First-principles data

Q: What does r2SCAN+rVV10 give for C6H14F4N2O2Zr (space group P-1)?
A: The mean Bader charge (N) is -1.32 e, the mean Bader charge (H) is 0.08 e, the mean Bader charge (Zr) is 2.84 e, the mean Bader charge (C) is 0.70 e, the mean Bader charge (O) is -1.27 e and the mean Bader charge (F) is -0.76 e.

Q: What does r2SCAN meta-GGA give for Ga4 La1 Y2 (space group Immm)?
A: The mean Bader charge (La) is 1.44 e, the mean Bader charge (Y) is 1.59 e and the mean Bader charge (Ga) is -1.16 e.

Task: estimate the r2SCAN meta-GGA result for Ga4 Ge3 Pt1 Sr2 (space group P-4m2).
Answer: mean Bader charge (Sr) 1.42 e, mean Bader charge (Pt) -1.30 e, mean Bader charge (Ga) 0.12 e and mean Bader charge (Ge) -0.67 e

Q: What does r2SCAN meta-GGA give for ordered Mg0.5Zn2.5Au (space group Immm)?
A: The mean Bader charge (Mg) is 1.60 e, the mean Bader charge (Au) is -1.35 e and the mean Bader charge (Zn) is 0.22 e.

Q: What does r2SCAN meta-GGA give for Ca1 Cu1 Ga1 (space group Imm2)?
A: The mean Bader charge (Ca) is 1.35 e, the mean Bader charge (Cu) is -0.73 e and the mean Bader charge (Ga) is -0.62 e.

Task: estimate the r2SCAN meta-GGA result for Al12 Mg16 Ti1 (space group I-43m).
Answer: mean Bader charge (Mg) 1.38 e, mean Bader charge (Ti) 0.81 e and mean Bader charge (Al) -1.91 e

Task: estimate the r2SCAN meta-GGA result for Au4 Ca1 La1 Mg2 (space group R-3m).
Answer: mean Bader charge (Ca) 1.41 e, mean Bader charge (La) 1.62 e, mean Bader charge (Mg) 1.52 e and mean Bader charge (Au) -1.52 e

Task: estimate the r2SCAN meta-GGA result for Hf1 La1 N3 Ta1 (space group P21/m).
Answer: mean Bader charge (La) 1.63 e, mean Bader charge (Hf) 2.12 e, mean Bader charge (Ta) 1.71 e and mean Bader charge (N) -1.82 e

Task: estimate the r2SCAN meta-GGA result for Cu2 Mn1 Na2 S4 (space group C2/m).
Answer: mean Bader charge (Na) 0.87 e, mean Bader charge (Cu) 0.53 e, mean Bader charge (Mn) 1.33 e and mean Bader charge (S) -1.03 e

Q: What does r2SCAN+rVV10 give for HoICl2 (space group C2/m)?
A: The mean Bader charge (Ho) is 2.05 e, the mean Bader charge (I) is -0.62 e and the mean Bader charge (Cl) is -0.72 e.

Q: What does r2SCAN+rVV10 give for In1 Pa1 S5 Tl2 (space group Cmc21)?
A: The mean Bader charge (Tl) is 0.62 e, the mean Bader charge (In) is 1.34 e, the mean Bader charge (Pa) is 2.33 e and the mean Bader charge (S) is -0.98 e.

Task: estimate the r2SCAN meta-GGA result for Co1 Hf2 (space group C2/m).
Answer: mean Bader charge (Hf) 0.89 e and mean Bader charge (Co) -1.78 e

Task: estimate the r2SCAN meta-GGA result for Al1 Cu2 Hf2 In1 Pt2 (space group P-4m2).
Answer: mean Bader charge (Hf) 1.72 e, mean Bader charge (Pt) -2.20 e, mean Bader charge (Cu) -0.48 e, mean Bader charge (In) 0.29 e and mean Bader charge (Al) 1.64 e

Q: What does r2SCAN+rVV10 give for Br1 Cl1 S2 Sc2 (space group Pmm2)?
A: The mean Bader charge (Sc) is 1.91 e, the mean Bader charge (S) is -1.24 e, the mean Bader charge (Br) is -0.64 e and the mean Bader charge (Cl) is -0.70 e.

Q: What does r2SCAN+rVV10 give for Ba2 Mg1 Sc1 Se5 (space group Cmc21)?
A: The mean Bader charge (Ba) is 1.44 e, the mean Bader charge (Mg) is 1.64 e, the mean Bader charge (Sc) is 1.80 e and the mean Bader charge (Se) is -1.27 e.

Q: What does r2SCAN meta-GGA give for Cu1 Mo1 Rh2 (space group I4/mmm)?
A: The mean Bader charge (Mo) is 0.99 e, the mean Bader charge (Rh) is -0.50 e and the mean Bader charge (Cu) is 0.01 e.